Computed values

When TaHfW3 (I4mm, No. 107) (lattice fixed to that of TaNbW3) is calculated with r²SCAN, the resistivity at 300 K is 10.0 μΩ cm.
We ran r²SCAN on Nb6CN2 (P312, No. 149) and found that its resistivity at 300 K is 24.2 μΩ cm.
We ran r²SCAN on Sc3ZnAl7Ge (I4/mmm, No. 139) and found that its resistivity at 300 K is 18.7 μΩ cm.
We ran r²SCAN on Au3TiTe4 (P-43m, No. 215) and found that its resistivity at 300 K is 150.0 μΩ cm.
We ran GGA-PBEsol on ZrRuRh2B (P4/mmm, No. 123) and found that its resistivity at 300 K is 31.1 μΩ cm.
When Ti3Mn2Pt (P4/mmm, No. 123) is calculated with PBEsol+SOC, the resistivity at 300 K is 23.0 μΩ cm.
When WIr3O8 (R-3) is calculated with r²SCAN, the resistivity at 300 K is 30.9 μΩ cm.
When NbNiAs (Pnma, No. 62) is calculated with r²SCAN, the resistivity at 300 K is 32.0 μΩ cm.